Calculated properties

Crystal; Space group; Method; Result
TiWMoNi; #216; PBEsol; "unit cell volume (16 atoms) 228.1 Å³; volume per atom 14.26 Å³"
Li2AgSn; #216; PBEsol; "unit cell volume 273.6 Å³; number of atoms in the cell 16; volume per atom 17.10 Å³"
Hf6ZrN7; C2/m; PBE; "volume of the unit cell 328.4 Å³; number of formula units Z 2"
Al5P3BiSb; R3m; HISS; unit cell volume (hexagonal axes, Z = 3) 717.7 Å³
K4TeO4; #2; r2SCAN; "unit cell volume (Z = 2) 363.2 Å³; volume per atom 20.18 Å³"
BaZr2O5; #62; HSE06; "unit cell volume 496.3 Å³; number of atoms in the cell 32; volume per atom 15.51 Å³"
LaCuAuSn2; #119; PBEsol; "unit cell volume 225.9 Å³; number of atoms in the cell 10"
CaPt2Ge2; #139; r2SCAN+SOC; unit cell volume (Z = 2) 188.9 Å³
HfZr5N6; #12; PBE; "unit cell volume 289.5 Å³; number of formula units Z 2; volume per atom 12.06 Å³"
SnCdSeTe; #99; PBEsol; unit cell volume (Z = 1) 106.7 Å³
PbSi; #221; PBE; "cell volume 48.15 Å³; number of formula units Z 1"
LiZrSe2; #164; PBEsol; cell volume V (Z = 1) 77.44 Å³